Computed values

orthorhombic YGaTe$_{3}$ (space group Cmc2$_{1}$) was studied in AMSET (on r2SCAN's bands), where its mobility of electrons in the cell equals 97.2 cm²/(V s) and its mobility of holes in the cell equals 72.7 cm²/(V s).